DFT results

Calculations on gamma-GeSe with r2SCAN+rVV10 yield a cell volume of 189.7 Å³ and a number of formula units Z of 4.
Calculations on BaLuTe2 (space group P4/mmm) with MACE-MPA-0 (machine-learned potential) yield a cell volume of 143.4 Å³ and a number of formula units Z of 1.
Calculations on MoCoSi (space group Pnma) with MACE-MPA-0 (machine-learned potential) yield a cell volume (12 atoms) of 148.0 Å³.
Calculations on CoNi2ZnAl2 (space group P4/mmm, #123) with DFT (r2SCAN) yield a cell volume (Z = 1) of 69.18 Å³.